Computed values

* vanadium disulfide (space group I4̄2d): MACE-MPA-0 (machine-learned potential) cell volume 294.8 Å³, number of atoms in the cell 12
* β-HNSr: r2SCAN meta-GGA cell volume 166.4 Å³, number of atoms in the cell 12